DFT results

With PBEsol, we obtain for Na2Cs2SeIBr (I4mm) a unit cell volume of 621.3 Å³ and a number of formula units Z of 2. Calculations on Sb2SeS2 (P21) with r²SCAN+rVV10 yield a conventional cell volume of 283.7 Å³, a number of formula units Z of 2 and a volume per atom of 28.37 Å³. Calculations on Ca2Sr2S3O (Imm2) with vdW-DF-C09 yield a volume of the unit cell of 362.4 Å³ and a number of atoms in the cell of 16. Calculations on NiSr2TeO6 (I4/m) with PBE (remark: not the ground state) yield a unit cell volume (20 atoms) of 255.8 Å³ and a volume per atom of 12.79 Å³. With r²SCAN+U, we obtain for Cd3CuO4 (P-4m2) a unit cell volume (Z = 1) of 113.8 Å³. With HSEsol, we obtain for SnGa2BaSe6 (P1) a cell volume V (10 atoms) of 274.0 Å³. With PBE, we obtain for ZrHfPb2O6 (P4/mmm) a cell volume V (10 atoms) of 145.0 Å³ and a volume per atom of 14.50 Å³. Calculations on Rh2UB2C (I4/mmm) with r2SCAN yield a conventional cell volume (12 atoms) of 147.8 Å³. Calculations on Sr2RbAsI2 (C2/m) with r2SCAN yield a unit-cell volume of 971.3 Å³, a number of atoms in the cell of 24 and a volume per atom of 40.47 Å³. Calculations on NaMnFeH7 (Imm2) with PBE yield a unit cell volume (20 atoms) of 164.8 Å³. With PET-OMat-S (machine-learned potential), we obtain for Ag3In4Sn (Pm) a cell volume V of 190.6 Å³ and a number of formula units Z of 1. Calculations on Ni2RhSc3 (P4/mmm) with SevenNet-l3i5 (machine-learned potential) yield a unit cell volume of 97.17 Å³, a number of atoms in the cell of 6 and a volume per atom of 16.19 Å³. With MS-B86bl, we obtain for Bi2MgSrRb2 (P-4m2) a unit cell volume (Z = 1) of 262.9 Å³. With r2SCAN, we obtain for WTa3ZrScC4 (R3m) a cell volume V (hexagonal axes) of 394.2 Å³, a number of atoms in the cell of 30 and a volume per atom of 13.14 Å³. Calculations on CdAg2SiO4 (I-4) with LDA yield a volume of the conventional unit cell (16 atoms) of 200.7 Å³. Calculations on BiCe4O4I (P4/mmm) with r²SCAN+rVV10 yield a unit cell volume (Z = 1) of 215.8 Å³ and a volume per atom of 21.58 Å³.